Computed values

formula; symmetry; system; theory; bulk elastic modulus [GPa]
tetragonal Ti8CoPd3; No. 123; -; r2SCAN; 149
rhombohedral LaY3; No. 166; -; r2SCAN; 35
tetragonal Nb4CrMoB4; No. 83; in the unit cell of Nb4CrCuB4; HSE06; 320
chalcopyrite zinc tin diarsenide; -; -; r2SCAN+rVV10; 65